crystal, symmetry, theory, result
Co2NiSi3P6, C2, PBEsol, conventional cell volume 392.1 Å³; number of atoms in the cell 24; volume per atom 16.34 Å³
TiV3Se8, R-3m, r2SCAN+rVV10, volume of the unit cell (hexagonal axes) 768.2 Å³; number of atoms in the cell 36